Computed values

RbNaI2O6 (space group R3, #146) was studied in r2SCAN, where its volume of the unit cell (hexagonal axes, 30 atoms) equals 530.4 Å³ and its volume per atom equals 17.68 Å³.
Ag4AuCu (space group C2/m, #12) was studied in PBEsol, where its volume of the unit cell (Z = 2) equals 190.9 Å³.